DFT results

La4Co2Sn (space group Cc) | DFT-r2SCAN | average atomic basin volume of lanthanum from Bader analysis: 25.9 Å^3 | average atomic basin volume of cobalt from Bader analysis: 24.4 Å^3 | average atomic basin volume of tin from Bader analysis: 37.6 Å^3
CuNiY (space group Pmma), neutral nickel vacancy, vs. pure elements, 24 atoms/cell | DFT-PBEsol | E$_{form}$: 0.94 eV
ZrKCsCl$_{6}$ (space group P$\bar{3}$1c) | r2SCAN+rVV10 | electric field gradient V$_{zz}$ at Cs: 2.97 ×10²¹ V/m² | Cs-site field-gradient asymmetry parameter: 0.00 | Cs NQCC (absolute value): 0.246 MHz | frequency of the uppermost Cs NQR line: 0.053 MHz | electric field gradient V$_{zz}$ at K: 1.04 ×10²¹ V/m² | K-site field-gradient asymmetry parameter: 0.00
CsLiSO4 (space group Pnma), electrons | r2SCAN + SOC | (PF/τ)_max (300 K): 3.0 ×10¹⁰ W/(m K² s) | (PF/τ)_max (600 K): 8.2 ×10¹⁰ W/(m K² s) | (PF/τ)_max (900 K): 15 ×10¹⁰ W/(m K² s)
Mg$_{3}$B$_{7}$O$_{13}$Cl (space group F$\bar{4}$3c) | DFT-HSE06 | theoretical bandgap energy: 7.98 eV
orthorhombic MgGeN$_{2}$, germanium self-interstitial | r2SCAN with HSE06 band edges | zero-phonon line (ZPL) for hole capture at q = 0: 2.75 eV | relaxation energy E$_{rel}$ (hole capture, initial charge 0): 1.83 eV | peak emission energy E$_{em}$ for hole capture at charge 0 (if radiative): 0.92 eV | full width at half maximum of the emission band at 300 K for hole capture at charge 0: 0.76 eV
ZnMgTeSe (space group P3m1), temperature: 300, mass of: Se, mass: 32.1 | Boltzmann equation in r2SCAN, with Se's mass set to 32.1 | wave-like tunneling fraction of the lattice thermal conductivity at 300 K from the Boltzmann transport equation in r2SCAN with the mass of one element altered: 0.41 % | relative weight of four-phonon processes in the scattering of heat-conducting phonons at 300 K after changing the mass of one atomic species (r2SCAN Boltzmann transport): 15.4 % | mean free path Λ$_{50}$ at which the normalized cumulative κ$_{lat}$ reaches 0.5 (r²SCAN BTE, one element's mass modified, T = 300 K): 130.0 nm | BTE-calculated LTC along the a axis at 300 K using r2SCAN with one element assigned a different mass: 15.55 W/m-K | phonon thermal conductivity along the b axis at T = 300 K from r²SCAN Boltzmann transport calculations with the mass of one atomic species modified: 15.55 W/m-K | lattice thermal conductivity along the c axis at 300 K (BTE, r2SCAN, one element's mass modified): 10.29 W/m-K
Pb$_{2}$TiCaO$_{6}$ (space group P4mm), biaxially strained by +1.5% in the (001) plane, cell otherwise fixed | GW (G0W0@PBE) | theoretical minimum direct band gap: 2.197 eV
Ga$_{2}$MgGe$_{2}$ (space group P$\bar{3}$m1) | DFT-r2SCAN | imaginary part of the interband dielectric function at 0.5 eV: 19 | imaginary part of the interband dielectric function at 0.75 eV: 15 | imaginary part of the interband dielectric function at 1 eV: 14 | imaginary part of the interband dielectric function at 1.25 eV: 17 | imaginary part of the interband dielectric function at 1.5 eV: 17 | imaginary part of the interband dielectric function at 2 eV: 26
MnKBr$_{3}$ (space group Pnma) | r2SCAN+U+rVV10 | heat of formation: -1.57 eV/atom
Rb2LiPS4 (space group Fddd) | r2SCAN+rVV10 | E above hull: 47 meV per atom | E$_{coh}$: 3.53 eV/atom | volumetric mass density: 2.61 g/cm³
Zn$_{4}$Mg$_{2}$Y (space group Immm) | DFT-r2SCAN | volume-normalized absorption cross section of a small nanosphere in water (400–700 nm): 16 μm²/μm³ | volume-normalized absorption cross section of a small nanosphere in water (700–1350 nm): 3.4 μm²/μm³
Cr$_{2}$ZnSrO$_{8}$ (space group R$\bar{3}$) | DFT-r2SCAN | closest Cr–O contact distance: 1.64 angstrom | closest Zn–O contact distance: 2.08 angstrom | closest Sr–O contact distance: 2.86 angstrom
In$_{2}$Mg$_{7}$ (space group P$\bar{3}$1m) | DFT-r2SCAN (remark: metallic, and in good metals electrons carry most of the heat) | ratio of bulk to shear moduli (K/G): 2.19 | longitudinal wave velocity: 4.61 km s⁻¹ | shear wave velocity: 2.46 km s⁻¹ | mean acoustic wave velocity: 2.74 km s⁻¹ | Debye temperature T$_{D}$: 288 K | minimum lattice thermal conductivity: 0.66 W/m-K
TiCr$_{2}$S$_{4}$ (space group C2/m) | r2SCAN, with independent particles | film extinction coefficient at 365 nm: 1.29 | n (film, λ = 365 nm): 2.97
GaNi$_{2}$Ge (space group P2$_{1}$) | DFT-r2SCAN | mean Bader effective charge Q$_{B}$ of Ni: -0.20 e | mean Bader effective charge Q$_{B}$ of Ga: 0.35 e | mean Bader effective charge Q$_{B}$ of Ge: 0.05 e
MnRaS$_{2}$ (space group Cmcm) | r2SCAN+rVV10 | net magnetic moment μ: 0.00 Bohr magnetons per atom
AuFe$_{4}$Nb (space group F$\bar{4}$3m) | DFT-PBEsol | elastic stiffness constant C$_{44}$: 125.7 GPa | highest spin moment of any atom: 1.745 μB | Poisson's ratio (Voigt–Reuss–Hill average): 0.285 | polycrystalline P-wave velocity: 5.851 km s⁻¹ | polycrystalline transverse sound velocity: 3.208 km s⁻¹ | Θ$_{D}$ (elastic): 458.1 K
K$_{3}$SbBr$_{2}$F$_{6}$ (space group C2/m) | DFT-r2SCAN | E above hull: 61 meV per atom | E$_{coh}$: 3.54 eV/atom | volumetric mass density: 2.83 g/cm³ | formation energy per atom including spin-orbit coupling: -2.448 eV/atom
AlGd (space group Pbcm) | DFT-r2SCAN | partial DOS of Gd 5d states at E$_{F}$ per eV and Gd atom: 0.78 | partial DOS of Gd 4f states at E$_{F}$ per eV and Gd atom: 0.025 | partial DOS of Al 3p states at E$_{F}$ per eV and Al atom: 0.26
LaLiRb$_{2}$Cl$_{6}$ (space group Fm$\bar{3}$m) | r2SCAN+rVV10 shifted to the HSE06 gap | direct optical absorption onset E$_{onset}$ at 10 μm⁻¹: 6.60 eV | 589 nm absorption coefficient due to k-conserving transitions: 0.00 per μm | theoretical maximum power conversion efficiency of a 0.5 μm thick solar cell from direct absorption: 0.0 %
YFrTe$_{2}$ (space group R$\bar{3}$m) | r2SCAN+rVV10 | elastic constant C$_{11}$: 53.5 GPa | elastic constant C$_{12}$: 15.1 GPa | elastic constant C$_{13}$: 20.5 GPa | elastic constant C$_{33}$: 61.3 GPa | elastic constant C$_{44}$: 21.3 GPa | elastic constant C$_{14}$: 9.3 GPa
InAgAuPd (space group I$\bar{4}$m2), biaxially strained by -3.6% in the (100) plane, cell otherwise fixed | DFT-HSE06 | electronic DOS in a window of about ±0.2 eV centered on the Fermi energy: 0.279 states/eV per atom | mean Fermi velocity ⟨v$_{F}$⟩: 12.78 10⁵ m/s | energy relative to the unstrained structure: 42.07 meV per atom | average in-plane stress (σ$_{xx}$ + σ$_{yy}$)/2 (tensile > 0): -12.04 GPa
Al$_{8}$Fe$_{4}$Er (space group I4/mmm) | DFT-r2SCAN | imaginary part of the interband dielectric function at 0.5 eV: 56 | imaginary part of the interband dielectric function at 0.75 eV: 37 | imaginary part of the interband dielectric function at 1 eV: 31 | imaginary part of the interband dielectric function at 1.25 eV: 29 | imaginary part of the interband dielectric function at 1.5 eV: 22 | imaginary part of the interband dielectric function at 2 eV: 17